Calculated properties

According to r2SCAN meta-GGA, BaAgCrSe3 (space group P21/m) (at 300 K) has a median phonon mean free path for heat conduction of 30 nm, a median v_g (heat carriers) of 2.0 km s⁻¹ and a median relaxation time τ of the heat carriers of 14 ps.
According to r2SCAN+rVV10, SnGeTe2 (space group Pm) (evaluated at temperature T = 300 K) has a median phonon mean free path for heat conduction of 8.9 nm, a median v_g (heat carriers) of 1.6 km s⁻¹ and a median relaxation time τ of the heat carriers of 5.9 ps.
At the r2SCAN meta-GGA level, Ca2RhHfO6 (space group P2_1/c) (evaluated at temperature T = 300 K) shows a median phonon mean free path for heat conduction of 51 nm, a median v_g (heat carriers) of 3.3 km s⁻¹ and a median relaxation time τ of the heat carriers of 12 ps.
At the r2SCAN meta-GGA level, cuspidine-type Gd4Ga2O9 (evaluated at temperature T = 600 K) shows a median phonon mean free path for heat conduction of 24 nm, a median v_g (heat carriers) of 2.6 km s⁻¹ and a median relaxation time τ of the heat carriers of 8.2 ps.
According to r2SCAN meta-GGA, double perovskite Sr2NdSbO6 (evaluated at temperature T = 300 K) has a median phonon mean free path for heat conduction of 23 nm, a median v_g (heat carriers) of 2.9 km s⁻¹ and a median relaxation time τ of the heat carriers of 7.7 ps.
At the r2SCAN+U level, CrZrTaO6 (space group P4_2nm) (evaluated at temperature T = 600 K) shows a median phonon mean free path for heat conduction of 21 nm, a median v_g (heat carriers) of 3.4 km s⁻¹ and a median relaxation time τ of the heat carriers of 3.9 ps.
According to r2SCAN+rVV10, Sr4BiPO (space group I4mm) (evaluated at temperature T = 300 K) has a median phonon mean free path for heat conduction of 19 nm, a median v_g (heat carriers) of 2.3 km s⁻¹ and a median relaxation time τ of the heat carriers of 7.8 ps.
According to r2SCAN+rVV10, diindium pentatelluride (In2Te5) (space group I4/m) (evaluated at temperature T = 600 K) has a median phonon mean free path for heat conduction of 25 nm, a median v_g (heat carriers) of 1.4 km s⁻¹ and a median relaxation time τ of the heat carriers of 17 ps.
According to r2SCAN+U, Y2NiCoO6 (space group P2_1/c) (evaluated at temperature T = 300 K) has a median phonon mean free path for heat conduction of 38 nm, a median v_g (heat carriers) of 3.5 km s⁻¹ and a median relaxation time τ of the heat carriers of 10 ps.
According to r2SCAN+rVV10, La2Br5 (space group P21/m) (at 600 K) has a median phonon mean free path for heat conduction of 11 nm, a median v_g (heat carriers) of 1.6 km s⁻¹ and a median relaxation time τ of the heat carriers of 6.1 ps.
According to r2SCAN+rVV10, AgAlSiSe4 (space group I-4) (evaluated at temperature T = 600 K) has a median phonon mean free path for heat conduction of 23 nm, a median v_g (heat carriers) of 1.8 km s⁻¹ and a median relaxation time τ of the heat carriers of 11 ps.
According to r2SCAN meta-GGA, silver lanthanum molybdate (LaAgMo2O8) (space group I-4) (evaluated at temperature T = 600 K) has a median phonon mean free path for heat conduction of 3.3 nm, a median v_g (heat carriers) of 2.0 km s⁻¹ and a median relaxation time τ of the heat carriers of 1.6 ps.
At the r2SCAN meta-GGA level, CoMnCr4S8 (space group F-43m) (evaluated at temperature T = 600 K) shows a median phonon mean free path for heat conduction of 79 nm, a median v_g (heat carriers) of 3.2 km s⁻¹ and a median relaxation time τ of the heat carriers of 18 ps.
According to r2SCAN+rVV10, La3AgGeTe7 (space group P6_3) (evaluated at temperature T = 600 K) has a median phonon mean free path for heat conduction of 20 nm, a median v_g (heat carriers) of 1.8 km s⁻¹ and a median relaxation time τ of the heat carriers of 11 ps.
According to r2SCAN meta-GGA, MgGa2SiN4 (space group I-42m) (evaluated at temperature T = 300 K) has a median phonon mean free path for heat conduction of 300 nm, a median v_g (heat carriers) of 5.0 km s⁻¹ and a median relaxation time τ of the heat carriers of 50 ps.
At the r2SCAN meta-GGA level, Ca4SiN4 (space group P21/c) (at 600 K) shows a median phonon mean free path for heat conduction of 12 nm, a median v_g (heat carriers) of 4.1 km s⁻¹ and a median relaxation time τ of the heat carriers of 2.4 ps.
According to r2SCAN+rVV10, BaTm2Se4 (space group Pnma) (evaluated at temperature T = 300 K) has a median phonon mean free path for heat conduction of 29 nm, a median v_g (heat carriers) of 1.9 km s⁻¹ and a median relaxation time τ of the heat carriers of 14 ps.
At the r2SCAN+rVV10 level, MnPt3O8 (space group R-3m) (evaluated at temperature T = 300 K) shows a median phonon mean free path for heat conduction of 190 nm, a median v_g (heat carriers) of 3.5 km s⁻¹ and a median relaxation time τ of the heat carriers of 43 ps.
According to r2SCAN+rVV10, digallium pentatelluride (Ga2Te5) (space group Cmc2_1) (evaluated at temperature T = 600 K) has a median phonon mean free path for heat conduction of 12 nm, a median v_g (heat carriers) of 1.3 km s⁻¹ and a median relaxation time τ of the heat carriers of 9.1 ps.
According to r2SCAN meta-GGA, MgGaRhO4 (space group Imma) (at 300 K) has a median phonon mean free path for heat conduction of 210 nm, a median v_g (heat carriers) of 3.7 km s⁻¹ and a median relaxation time τ of the heat carriers of 49 ps.
According to r2SCAN meta-GGA, L12 NbRu3 (space group Pm-3m) (at 300 K) has a median phonon mean free path for heat conduction of 27 nm, a median v_g (heat carriers) of 2.4 km s⁻¹ and a median relaxation time τ of the heat carriers of 13 ps.
According to r2SCAN+rVV10, germanium(II) oxide (GeO) (space group Pca2_1) (evaluated at temperature T = 300 K) has a median phonon mean free path for heat conduction of 91 nm, a median v_g (heat carriers) of 2.3 km s⁻¹ and a median relaxation time τ of the heat carriers of 34 ps.
According to r2SCAN+U, Mg2Ni2Ta2O9 (space group P-3c1) (evaluated at temperature T = 300 K) has a median phonon mean free path for heat conduction of 83 nm, a median v_g (heat carriers) of 3.3 km s⁻¹ and a median relaxation time τ of the heat carriers of 20 ps.
According to r2SCAN meta-GGA, La3FeAlS7 (space group P63) (at 300 K) has a median phonon mean free path for heat conduction of 22 nm, a median v_g (heat carriers) of 2.4 km s⁻¹ and a median relaxation time τ of the heat carriers of 6.8 ps.